r²SCAN run on ScRh2Ge [P4/mmm] finished: electric field gradient V_zz at Ge = 3.41 ×10²¹ V/m², Ge quadrupolar asymmetry parameter η_Q = 0.00, abs(C_Q) for Ge = 16.2 MHz, highest Ge NQR frequency = 2.70 MHz
BEEF-vdW run on RuNiCu [P4mm] finished: D(E) averaged from about 0.2 eV below to about 0.2 eV above E_F = 1.251 states/eV per atom, degree of spin polarisation around E_F = -8.08 %, maximum local spin moment = 0.423 μB
r2SCAN+rVV10 shifted to the HSE06 gap run on CH6N6O [P21/c] finished: long-wavelength limit of the optical refractive index n_∞ = 1.70, optical permittivity ε_opt = 2.88, n(589 nm) = 1.72, birefringence in the long-wavelength limit = 0.275, Δn at 589 nm = 0.297, Abbe number = 41
r2SCAN shifted to the HSE06 gap run on Li4Se4Si [Cmcm] finished: direct optical absorption onset E_onset at 1 μm⁻¹ = 3.54 eV, calculated E_onset − E_g = 0.59 eV, direct optical absorption onset E_onset at 10 μm⁻¹ = 4.15 eV, optical absorption coefficient for vertical transitions at a wavelength of 589 nm = 0.00 per μm, maximum theoretical PV efficiency for a 0.5-micrometer-thick absorber (direct absorption only) = 1.1 %
r²SCAN run on GeSe8V4 [I-4m2], neutral vacant vanadium site (Va_V), V-rich growth conditions finished: defect formation energy (no ionic relaxation) = 3.46 eV
LAK run on SrYPb6 [Fm-3m], neutral Sr vacancy, 32-atom cell finished: D(E) averaged from about 0.4 eV below to about 0.4 eV above E_F = 0.456 states/eV per atom
r²SCAN run on BrFrI2Na2 [Cm] (remark: doubtful) finished: directional harmonic mean hole mass ⟨1/m_h*⟩⁻¹ = 1.591 m0
r²SCAN run on Yb2CdO2(SO4) [P-1] finished: average volume of ytterbium atoms by Bader partitioning = 14.2 Å^3, average volume of cadmium atoms by Bader partitioning = 25.0 Å^3, average volume of sulfur atoms by Bader partitioning = 3.4 Å^3, average volume of oxygen atoms by Bader partitioning = 14.9 Å^3
r2SCAN+rVV10 run on AuLa [Cmcm] finished: theoretical density = 10.24 g/cm3, E_hull (compound itself excluded from the hull) = -73 meV per atom, energy of cohesion = 4.89 eV/atom, DOS at E_F = 0.61 per eV per atom
r2SCAN+rVV10 run on SiO2(101) (P41212) with a trigonal HfS2(0001) overlayer finished: shortest distance across the interface = 1.93 Å, interface dipole = -1.76 eV
HSE06 run on Fe2Li2O5Ti [P1] finished: calculated energy band gap = 2.10 eV
r²SCAN run on Ba5InZn2 [I4/mcm] finished: shear modulus = 8.0 GPa, Young's modulus E = 20.9 GPa, Poisson coefficient = 0.31, theoretical density = 4.53 g/cm3, incompressibility K = 17.8 GPa, universal anisotropic index = 0.50
r2SCAN+SOC run on LaN3O3SrTa2 [P1], holes finished: 900 K Seebeck coefficient when doped to 1e+18 carriers per cubic centimeter = 733 uV/K, 900 K Seebeck coefficient when doped to 1e+19 carriers per cubic centimeter = 543 uV/K, 900 K Seebeck coefficient when doped to 1e+20 carriers per cubic centimeter = 345 uV/K, 900 K Seebeck coefficient when doped to 1e+21 carriers per cubic centimeter = 146 uV/K
r²SCAN run on GeMgSb2 [I-42d] finished: theoretical density = 4.50 g/cm3, E_hull (compound itself excluded from the hull) = 76 meV per atom, energy of cohesion = 2.81 eV/atom
r²SCAN run on C5H3NI2 [Fmm2] finished: r2SCAN E_g w/o SOC = 3.15 eV
LDA run on In6O12W [R-3] finished: calculated energy band gap = 1.99 eV